Calculated properties

LuSi2NbO8 (I-4m2) was studied in DFT (PBEsol), where its conventional cell volume (24 atoms) equals 257.5 Å³ and its volume per atom equals 10.73 Å³. Cu2ZnGeTe4 (I-4) was studied in BEEF-vdW, where its conventional cell volume equals 461.8 Å³ and its number of atoms in the cell equals 16. spinel trihafnium tetranitride was studied in DFT (PBEsol), where its conventional cell volume (56 atoms) equals 725.1 Å³. SrN6 (P21/m) was studied in PET-OMat-S (machine-learned potential), where its conventional cell volume (14 atoms) equals 208.0 Å³. Within DFT (r2SCAN), Ce2CuGe (Pmn21) is found to have a conventional cell volume (8 atoms) of 199.0 Å³. TiNb10 (C2/m) was studied in r2SCAN+D3(BJ)-ATM, where its conventional cell volume (22 atoms) equals 390.4 Å³. Within DFT (PBE), MgIn5 (P-62m) is found to have a conventional cell volume (Z = 1) of 158.9 Å³ and a volume per atom of 26.48 Å³. Li2SnS2Se (Cmc21) was studied in PET-OMAD-S (machine-learned potential), where its conventional cell volume (24 atoms) equals 548.9 Å³ and its volume per atom equals 22.87 Å³.